Simulation summary

| formula | space group | theory | result |
|---|---|---|---|
| In₂AlP₂As | No. 119 | r²SCAN | conventional cell volume 295.7 Å³; number of atoms in the cell 12 |
| KCaClBr2 | Cmcm | SevenNet-0 (machine-learned potential) | conventional cell volume 638.8 Å³; number of atoms in the cell 20 |
| CdSeO3 | Pnma | SevenNet-0 (machine-learned potential) | conventional cell volume 288.5 Å³; number of atoms in the cell 20 |
| intermetallic AuCu₇In₄ | No. 164 | PBEsol | conventional cell volume 180.0 Å³; number of atoms in the cell 12 |
| NaAgCdGeO₄ | No. 82 | SevenNet-l3i5 (machine-learned potential) | conventional cell volume (16 atoms) 245.2 Å³ |
| strontium protactinium oxide (SrPa₂O₆) | No. 123 | r²SCAN | conventional cell volume 159.4 Å³; number of formula units Z 1; volume per atom 17.71 Å³ |
| W8Co | I4/mmm | PET-OMat-S (machine-learned potential) | conventional cell volume (Z = 2) 282.1 Å³ |
| Li₂SiSe₃ | No. 9 | HSE06 | conventional cell volume 550.1 Å³; number of atoms in the cell 24 |
| Na4ScSbO6 | C2 | r²SCAN | conventional cell volume (Z = 2) 284.4 Å³ |
| thallium aluminum telluride (TlAl₃Te₅) | No. 4 | r²SCAN | conventional cell volume 625.7 Å³; number of formula units Z 2 |
| Mg2Al2MnS6 | C2/m | PET-OMat-S (machine-learned potential) | conventional cell volume (22 atoms) 402.8 Å³; volume per atom 18.31 Å³ |
| intermetallic Ti₅WZn₂ | No. 139 | PET-OMat-S (machine-learned potential) | conventional cell volume (16 atoms) 259.2 Å³ |
| hafnium titanium silicide (HfTi₃Si₄) | No. 6 | r²SCAN | conventional cell volume 245.1 Å³; number of formula units Z 2; volume per atom 15.32 Å³ |
| scandium barium tantalum oxide (ScBa₂TaO₆) | No. 25 | SevenNet-0 (machine-learned potential) | conventional cell volume 144.9 Å³; number of formula units Z 1 |
| strontium molybdenum tungsten oxide (Sr₂MoWO₈) | No. 82 | PBEsol | conventional cell volume 346.8 Å³; number of formula units Z 2; volume per atom 14.45 Å³ |
| LiTiTa2N4 | P-3m1 | r²SCAN | conventional cell volume 81.04 Å³; number of atoms in the cell 8 |